Computed values

HSE gives Pb3Te2Se (P-3m1) a calculated lowest direct bandgap of 1.02 eV.
rev-vdW-DF2 predicts that Pb3HgSe2Te2 (P3m1) has a formation energy per atom of -0.2 eV atom⁻¹.